Q: What does HSE06 give for SnGe6Te8 (space group R-3)?
A: The calculated E_g is 0.24 eV.

Q: What does r²SCAN+rVV10 give for the (11-20) surface of NaBiGeTe3 (space group P3m1)?
A: The surface formation energy is 0.48 J/m^2.

Task: estimate the r²SCAN+U result for MnNbF6 (space group P-1).
Answer: ΔE_hull 0.0 meV/atom and crystal density 3.66 g/cc

Task: estimate the r2SCAN result for Ag2PtO4 (space group C2/m).
Answer: stiffness matrix element C44 33.1 GPa, stiffness matrix element C55 47.6 GPa, stiffness matrix element C66 9.5 GPa, stiffness matrix element C15 -25.1 GPa, stiffness matrix element C25 -27.9 GPa and stiffness matrix element C35 -53.1 GPa

Q: What does r2SCAN give for Y2Cu2Au (space group P4/mbm)?
A: The imaginary part of the interband dielectric function at 0.5 eV is 92, the imaginary part of the interband dielectric function at 0.75 eV is 42, the imaginary part of the interband dielectric function at 1 eV is 22, the imaginary part of the interband dielectric function at 1.25 eV is 21, the imaginary part of the interband dielectric function at 1.5 eV is 18 and the imaginary part of the interband dielectric function at 2 eV is 11.

Q: What does Boltzmann equation in r²SCAN give for ordered Mg0.8Zn0.2O (space group C2/m)?
A: The proportion of κ_L due to wave-like phonon tunnelling at 300 K (Boltzmann equation, r2SCAN) is 4.58 %, the ratio of maximum to minimum directional lattice thermal conductivity at 300 K from the Boltzmann transport equation with the r2SCAN functional is 1.86, the worst-direction phonon thermal conductivity k_ph at 300 K (Boltzmann transport, r2SCAN) is 11.38 W/mK, the mean relative spectral width of the phonon modes at 300 K from Boltzmann transport theory at the r²SCAN level is 1.41 % and the average lattice thermal conductivity at 300 K (r2SCAN) is 16.25 W/mK.

Task: estimate the r2SCAN result for CsGa7 (space group R-3m) (remark: metallic, and in good metals electrons carry most of the heat).
Answer: carrier thermal conductivity at 300 K according to the Wiedemann–Franz law 7.3 W/mK, bulk/shear modulus ratio 1.73, compressional wave velocity 3.73 km/s, sound velocity v_T (shear mode) 2.13 km/s, mean acoustic wave velocity 2.37 km/s, T_Debye 248 K and minimum lattice thermal conductivity 0.55 W/mK

Q: What does r2SCAN give for AgNiTe2 (space group R-3m)?
A: The Ni spin moment magnitude (with SOC) is 0.46 Bohr magnetons and the net μ_spin (SOC) is 0.51 μB per formula unit.

Task: estimate the r2SCAN result for Tm10Mn13C18 (space group I-43m).
Answer: Tm 5d PDOS at E_F (states/eV/Tm atom) 0.18, Mn 3d PDOS at E_F (states/eV/Mn atom) 0.52 and C 2p PDOS at E_F (states/eV/C atom) 0.12

Q: What does r2SCAN give for CaIrAl (space group Pbcm)?
A: The first-neighbor distance r(Ir–Al) is 2.46 Å and the first-neighbor distance r(Ca–Ir) is 2.99 Å.

Task: estimate the r2SCAN result for Hf3TiCN2 (space group I4mm).
Answer: near-Fermi-level density of states (DOS, window half-width ≈ 0.2 eV) 0.480 states/eV per atom

Task: estimate the G0W0@r²SCAN result for ordered Cs0.75Li0.25Ge (space group Pnma) (start: r²SCAN).
Answer: smallest vertical quasi-particle gap at the G₀W₀ level with an r²SCAN reference 2.06 eV and minimum direct gap minus fundamental gap from G0W0 on top of r2SCAN 0.00 eV

Q: What does r²SCAN+rVV10 give for InAsS4 (space group I-4) (calculated at 300 K)?
A: The median free path ℓ of the phonons that carry heat is 33 nm, the median group velocity of heat-carrying phonons is 1.9 km/s and the median phonon lifetime (heat-carrying modes) is 15 ps.

Task: estimate the PBEsol result for YAuC2 (space group Amm2) (remark: doubtful: it relaxed to a cell whose proportions differ from the given one's by over 8%).
Answer: cell volume per atom 14.1 Å^3/atom

Task: estimate the r2SCAN result for La2PdAu3As4 (space group P-4m2).
Answer: imaginary part of the interband dielectric function at 3 eV 12 and imaginary part of the interband dielectric function at 5 eV 7.5

Q: What does r2SCAN give for the (010) surface of Be2NiO3 (space group Cmc21)?
A: The surface formation energy is 1.24 J/m^2.